LaPtZnAl2 intermetallic (P4/nmm); DFT (r2SCAN); E_above_hull: 0.0 meV per atom; E_coh: 4.53 eV atom⁻¹; DOS at EF: 0.52 per eV per atom; unenhanced Sommerfeld coefficient γ: 6.15 mJ/(mol K²); density: 7.57 g/cm³; ΔHf (incl. SOC): -0.871 eV atom⁻¹
TaCo5Al4 (P4/mmm), at 12 GPa; PBEsol+DMFT; Sommerfeld coefficient γ: 9.68 mJ/(mol K²)
melt-quenched amorphous ZnO-In2O3-Al2O3 (26.2 mol% In2O3 and 8.1 mol% Al2O3, balance ZnO); r²SCAN+rVV10 (remark: a learned potential made the glass); vibrational entropy S_vib at 300 K: 2.66 k_B per atom; E_ZPE: 62.4 meV per atom
Ba2Sn intermetallic (Pnma); DFT (r2SCAN); heat capacity at 50 K and constant volume: 52.8 J/(mol K); heat capacity at 100 K and constant volume: 68.1 J/(mol K); heat capacity at 200 K and constant volume: 72.9 J/(mol K); heat capacity at 298 K and constant volume: 74.1 J/(mol K); heat capacity at 600 K and constant volume: 74.7 J/(mol K); heat capacity at 1000 K and constant volume: 74.7 J/(mol K)
lanthanum magnesium germanide La4Mg3Ge (P4/mmm); DFT (r2SCAN); E_above_hull: 66 meV per atom; E_coh: 3.40 eV atom⁻¹; DOS at EF: 0.91 per eV per atom; unenhanced Sommerfeld coefficient γ: 17.12 mJ/(mol K²); density: 4.83 g/cm³
Sr2ScPt4Zn3 intermetallic (P-4m2); DFT (r2SCAN); E_above_hull: 47 meV per atom; E_coh: 4.32 eV atom⁻¹; DOS at EF: 0.51 per eV per atom; unenhanced Sommerfeld coefficient γ: 12.1 mJ/(mol K²); density: 9.86 g/cm³; ΔHf (incl. SOC): -0.812 eV atom⁻¹
chalcopyrite magnesium germanium phosphide (MgGeP2); DFT (r2SCAN); lowest optical-branch frequency at the BZ center (negative for an imaginary mode): 115.5 cm^-1; orientation-averaged linear thermal expansion coefficient αL(300 K): 4.076 ppm/K; thermodynamic Grüneisen parameter γth at 300 K: 0.537; Cp(300 K): 86.76 J/(mol K); S(298.15 K): 100.52 J/(mol K)
BaCu2Ga2 intermetallic (I4/mmm); DFT (r2SCAN); E_above_hull: 76 meV per atom; E_coh: 3.37 eV atom⁻¹; DOS at EF: 0.41 per eV per atom; unenhanced Sommerfeld coefficient γ: 4.85 mJ/(mol K²); density: 6.21 g/cm³
Zn2OS (I-42d); DFT (r2SCAN); heat capacity at 50 K and constant volume: 19.2 J/(mol K); heat capacity at 100 K and constant volume: 43.6 J/(mol K); heat capacity at 200 K and constant volume: 73.2 J/(mol K); heat capacity at 298 K and constant volume: 85.6 J/(mol K); heat capacity at 600 K and constant volume: 95.6 J/(mol K); heat capacity at 1000 K and constant volume: 98.4 J/(mol K)
manganese rhenium boride MnReB8 (P2/m); PBEsol+DMFT; Sommerfeld coefficient γ: 12.22 mJ/(mol K²)
titanium chromium gallium carbide Ti2Cr4Ga3C3 (C2/c); DFT (r2SCAN); E_above_hull: 6 meV per atom; E_coh: 4.95 eV atom⁻¹; DOS at EF: 0.40 per eV per atom; unenhanced Sommerfeld coefficient γ: 11.3 mJ/(mol K²); density: 6.33 g/cm³
Ta2Pd intermetallic (I4/mcm); PBEsol+DMFT; Sommerfeld coefficient γ: 8.106 mJ/(mol K²)
iridium nickel antimonide IrNi2Sb6 (P-31m), (10-10) surface plane, thickness t = 11.5 Å; PBEsol+DMFT; Sommerfeld coefficient γ: 12.753 mJ/(mol K²)
TaRhPt (P63/mmc); PBEsol+DMFT; Sommerfeld coefficient γ: 4.860 mJ/(mol K²)
platinum iridium telluride PtIrTe4 (P2/m); r²SCAN+rVV10; E_above_hull: 0.0 meV per atom; E_coh: 4.36 eV atom⁻¹; DOS at EF: 0.24 per eV per atom; unenhanced Sommerfeld coefficient γ: 3.42 mJ/(mol K²); density: 10.08 g/cm³; ΔHf (incl. SOC): -0.383 eV atom⁻¹
La6SbAs2Se3 (C2/m); r²SCAN+rVV10; E_above_hull: 13 meV per atom; E_coh: 5.56 eV atom⁻¹; DOS at EF: 0.40 per eV per atom; unenhanced Sommerfeld coefficient γ: 11.3 mJ/(mol K²); density: 6.26 g/cm³; ΔHf (incl. SOC): -2.032 eV atom⁻¹